Simulation summary

r2SCAN+rVV10 predicts that KPbCu₂Br₆ (space group P1, no. 1) has an energy above hull of 45 meV/atom, a cohesive energy of 3.00 eV/atom, a states at Fermi level of 0.13 per eV per atom, an unenhanced Sommerfeld coefficient of 3.0 mJ/(mol K²), a density of 5.32 g/cm³ and a formation energy with spin-orbit coupling of -0.852 eV/atom. r2SCAN, harmonic, at constant volume gives gold (Au) (space group P-3c1, no. 165) a harmonic heat capacity at 298 K by r2SCAN of 24.6 J/(mol K). Experimentally, Au (fcc, Fm-3m) has a heat capacity of 25.6 J/(mol K). PBEsol+DMFT gives a film with its surfaces parallel to the (100) planes of CaCo₂P₂ (thickness ≈ 8 Å, indices referred to the ordered cell) an electronic heat capacity coefficient γ of 11.335 mJ/(mol K²). r2SCAN+rVV10 predicts that tungsten sulfoselenide (WSeS) (space group P-3m1, no. 164) has a vibrational entropy (50 K) of 6.0 J/(mol K), a vibrational entropy (100 K) of 21.6 J/(mol K), a vibrational entropy (200 K) of 54.0 J/(mol K), a vibrational entropy (298 K) of 78.9 J/(mol K), a vibrational entropy (600 K) of 128.1 J/(mol K) and a vibrational entropy (1000 K) of 165.3 J/(mol K). r2SCAN+rVV10 predicts that IrNb₉S₂₀ (space group P-1, no. 2) has an energy above hull of 52 meV/atom, a cohesive energy of 5.45 eV/atom, a states at Fermi level of 0.31 per eV per atom, an unenhanced Sommerfeld coefficient of 22.2 mJ/(mol K²), a density of 4.70 g/cm³ and a formation energy with spin-orbit coupling of -1.110 eV/atom. DFT-r2SCAN predicts that ZrRh₂Al₅ (space group I4/mmm, no. 139) has an energy above hull of 78 meV/atom, a cohesive energy of 5.14 eV/atom, a states at Fermi level of 0.51 per eV per atom, an unenhanced Sommerfeld coefficient of 9.52 mJ/(mol K²) and a density of 5.79 g/cm³. DFT-r2SCAN predicts that CoNiGa₂ (space group P4/mmm, no. 123) has an energy above hull of 26 meV/atom, a cohesive energy of 4.05 eV/atom, a states at Fermi level of 0.27 per eV per atom, an unenhanced Sommerfeld coefficient of 2.56 mJ/(mol K²) and a density of 8.98 g/cm³. DFT-r2SCAN predicts that Zr₆IrPd (space group I4/mmm, no. 139) has an energy above hull of 43 meV/atom, a cohesive energy of 6.10 eV/atom, a states at Fermi level of 0.87 per eV per atom, an unenhanced Sommerfeld coefficient of 16.32 mJ/(mol K²), a density of 8.56 g/cm³ and a formation energy with spin-orbit coupling of -0.425 eV/atom.